Computed values

Calculations on Mo4IrRhCo2 (space group P4/nmm) (2 + 2 superlattice) with PBEsol yield a θ_D from the mean sound velocity of 478.1 K.
With PBEsol, we obtain for InAgSe2 (space group P2/m) a θ_D from the mean sound velocity of 179.1 K. Experimentally, InAgSe2 (chalcopyrite, I-42d) has a Debye temperature of 138 K (single crystal).